Simulation summary

* Sr4BiAsN (space group Cmcm, No. 63): r2SCAN+rVV10 energy above hull (E_hull) 106 meV per atom, atomisation energy per atom 3.67 eV per atom, D(EF) 0.53 per eV per atom, bare Sommerfeld coefficient 8.68 mJ/(mol K²), D_calc 5.15 g/cm³, heat of formation with spin-orbit effects included -1.073 eV per atom
* MoRu4Ga3 (space group I4/mmm, No. 139): r²SCAN energy above hull (E_hull) 0.0 meV per atom, atomisation energy per atom 5.25 eV per atom, D(EF) 0.27 per eV per atom, bare Sommerfeld coefficient 5.04 mJ/(mol K²), D_calc 10.68 g/cm³
* orthorhombic perovskite CdHfO3: r2SCAN, harmonic, at constant volume harmonic heat capacity at 298 K by r2SCAN 101.5 J/(mol K)
* Mg4In2Sn3 (space group P-1): r²SCAN energy above hull (E_hull) 115 meV per atom, atomisation energy per atom 2.44 eV per atom, D(EF) 0.38 per eV per atom, bare Sommerfeld coefficient 8.10 mJ/(mol K²), D_calc 5.31 g/cm³, heat of formation with spin-orbit effects included -0.058 eV per atom
* Ta3WMo2 (space group P4/mmm, No. 123): r²SCAN energy above hull (E_hull) 5 meV per atom, atomisation energy per atom 7.35 eV per atom, D(EF) 0.65 per eV per atom, bare Sommerfeld coefficient 9.18 mJ/(mol K²), D_calc 15.24 g/cm³, heat of formation with spin-orbit effects included -0.173 eV per atom
* La2NiCuCd4 (space group Amm2, No. 38): r²SCAN energy above hull (E_hull) 2 meV per atom, atomisation energy per atom 2.93 eV per atom, D(EF) 0.35 per eV per atom, bare Sommerfeld coefficient 6.64 mJ/(mol K²), D_calc 8.01 g/cm³
* AgZn3AuO5 (space group Cm, No. 8): r2SCAN, harmonic upper bound over lower bound of the lowest forbidden phonon frequency range (DFT-r2SCAN, 1 if there is none) 1.15, r2SCAN zero-point vibrational energy 57.4 meV per atom, r2SCAN vibrational entropy at 298 K 245 J/(mol K)
* LaMg2Si2 (space group P4/mmm, No. 123): r²SCAN energy above hull (E_hull) 0.0 meV per atom, atomisation energy per atom 3.86 eV per atom, D(EF) 0.30 per eV per atom, bare Sommerfeld coefficient 3.55 mJ/(mol K²), D_calc 3.73 g/cm³
* Zn3In3Ga8 (space group Immm, No. 71): r²SCAN energy above hull (E_hull) 71 meV per atom, atomisation energy per atom 2.38 eV per atom, D(EF) 0.35 per eV per atom, bare Sommerfeld coefficient 11.6 mJ/(mol K²), D_calc 6.82 g/cm³
* Ti2GeO6 (space group I41/amd): r2SCAN, harmonic upper bound over lower bound of the lowest forbidden phonon frequency range (DFT-r2SCAN, 1 if there is none) 1, r2SCAN zero-point vibrational energy 76.4 meV per atom, r2SCAN vibrational entropy at 298 K 141.3 J/(mol K)
* MgNbOsAl (space group F-43m): r²SCAN isochoric heat capacity CV at T = 50 K 16.0 J/(mol K), isochoric heat capacity CV at T = 100 K 46.4 J/(mol K), isochoric heat capacity CV at T = 200 K 78.0 J/(mol K), isochoric heat capacity CV at T = 298 K 88.8 J/(mol K), isochoric heat capacity CV at T = 600 K 96.8 J/(mol K), isochoric heat capacity CV at T = 1000 K 98.8 J/(mol K)
* Hf2Ti2C3 (space group C2/m, No. 12): PBEsol+DMFT at 600 K with a fixed double counting DMFT magnetic-ion character of the band-edge states (lesser of the two edge values, 0 if there is no gap or a broad band defines it) 0.00 %, electronic heat capacity coefficient by DMFT 7 mJ/(mol K²)
* RhNi3Se8 (space group P-3m1): PBEsol+DMFT linear specific heat coefficient γ 11.16 mJ/(mol K²)
* Au9In4 in which Zn and Al respectively replace 4 of 36 Au and 3 of 16 In atoms: r²SCAN (remark: it fails the test of stability) relative formation volume -1.32 %, formation enthalpy -0.200 eV/atom, formation energy relative to competing phases 0.028 eV/atom
* TaNbGaC (space group P6_3mc, No. 186): r²SCAN energy above hull (E_hull) 9 meV per atom, atomisation energy per atom 6.80 eV per atom, D(EF) 0.40 per eV per atom, bare Sommerfeld coefficient 3.76 mJ/(mol K²), D_calc 10.32 g/cm³, heat of formation with spin-orbit effects included -0.594 eV per atom
* Fe9Al2Pt (space group P-3m1, No. 164): PBEsol+DMFT linear specific heat coefficient γ 228.5 mJ/(mol K²)
* NiIr2Pt (space group I-4m2, No. 119): r²SCAN energy above hull (E_hull) 66 meV per atom, atomisation energy per atom 6.14 eV per atom, D(EF) 0.79 per eV per atom, bare Sommerfeld coefficient 7.48 mJ/(mol K²), D_calc 19.42 g/cm³, heat of formation with spin-orbit effects included -0.001 eV per atom
* U2Mo3Si4 (space group P2_1/c, No. 14): r²SCAN energy above hull (E_hull) 0.0 meV per atom, atomisation energy per atom 5.65 eV per atom, D(EF) 0.64 per eV per atom, bare Sommerfeld coefficient 13.50 mJ/(mol K²), D_calc 9.58 g/cm³, heat of formation with spin-orbit effects included -0.506 eV per atom
* YCoC2 (space group Amm2, No. 38): PBEsol+DMFT linear specific heat coefficient γ 4.692 mJ/(mol K²)
* CaLa4Au5 (space group P4/mmm, No. 123): r²SCAN energy above hull (E_hull) 60 meV per atom, atomisation energy per atom 4.32 eV per atom, D(EF) 0.73 per eV per atom, bare Sommerfeld coefficient 17.1 mJ/(mol K²), D_calc 9.99 g/cm³, heat of formation with spin-orbit effects included -0.849 eV per atom
* chalcopyrite MgSnP2: r2SCAN, quasi-harmonic to first order, at constant pressure, with the electrons' part, if any Cp(300 K) from r2SCAN 88.8 J/(mol K)
* Pb2Pd3O5 (space group Cmmm, No. 65), at 15 GPa: PBEsol+DMFT linear specific heat coefficient γ 7.65 mJ/(mol K²)
* Rb2Pu2F7 (space group Cmmm, No. 65): r2SCAN+U energy above hull (E_hull) 63 meV per atom, D(EF) 0.59 per eV per atom, bare Sommerfeld coefficient 15.4 mJ/(mol K²), D_calc 5.99 g/cm³, N(EF) with SOC 0.65 per eV per atom
* BiSc2AlTe5 (space group Pm): PET-MAD, harmonic, on a structure that the potential relaxed and DFT didn't edge ratio ν_high/ν_low of the lowest-lying vibrational band gap predicted by an ML potential (1 for a gapless spectrum) 1.09, zero-point energy from a machine-learned potential 24.4 meV per atom, MLIP vibrational entropy S_vib at 298 K 375.3 J/(mol K)